PBEsol run on Cd2SnO4 [Pbam] finished: cell volume (Z = 2) = 176.9 Å³
r2SCAN+rVV10 run on diantimony trioxide [Iba2] finished: cell volume = 326.0 Å³, number of formula units Z = 4
r2SCAN run on Au₅Ba [P6/mmm] finished: cell volume (6 atoms) = 139.4 Å³, volume per atom = 23.24 Å³
PET-OMat-S (machine-learned potential) run on As₇Ga₄In₄Sb [Amm2] finished: cell volume (32 atoms) = 878.6 Å³
HSE06 run on TiO2 [I4/mmm] finished: cell volume = 415.0 Å³, number of atoms in the cell = 24
revPBE+D3(BJ) run on barium boride [Pm3̄m] finished: cell volume (7 atoms) = 75.88 Å³
HSE06 run on C₃Ge₇ [Imm2] finished: cell volume (Z = 2) = 315.1 Å³, volume per atom = 15.75 Å³
r2SCAN+U run on NiCoIr2O6 [Pmmm] finished: cell volume (40 atoms) = 420.0 Å³
PBEsol run on AlGePt₂ [Pmc2₁] finished: cell volume = 126.2 Å³, number of atoms in the cell = 8
r2SCAN+rVV10 run on AsInSe [P1̄] finished: cell volume (Z = 4) = 328.3 Å³
r2SCAN+D3(BJ) run on Hf₄S₅SeTe₂ [Pm] finished: cell volume (12 atoms) = 302.2 Å³
TM run on Ba2Zn2SiPb [P-6m2] finished: cell volume (Z = 1) = 173.9 Å³, volume per atom = 28.98 Å³